Simulation summary

Within r2SCAN, Y<sub>2</sub>CH<sub>2</sub> (space group P-3m1) is found to have a mean Bader charge on yttrium atoms of 1.87 e, a mean Bader charge on carbon atoms of -2.25 e and a mean Bader charge on hydrogen atoms of -0.74 e.

Li substituting for V (site 1 of 3) in V5S8 (space group C2/m) (1 in 10) was studied in r2SCAN, where its substitution energy equals 0.11 eV.